Calculated properties

Crystal & Space group & Functional & Remark & Energy of formation [eV per atom] \\
\hline
Mg$_3$MoN$_3$ & Cmcm, orthorhombic & r2SCAN+SOC & doubtful: it includes the strain energy of another functional's geometry & -0.73 \\
wurtzite-derived Zn$_3$MoN$_4$ & - & r²SCAN & - & -0.36 \\
Sc4RuAu3 & P4/mmm & r²SCAN & - & -0.82 \\
Sr$_2$Co(SeO$_3$)$_3$ & P$\bar{1}$, triclinic & r2SCAN+U & - & -1.81 \\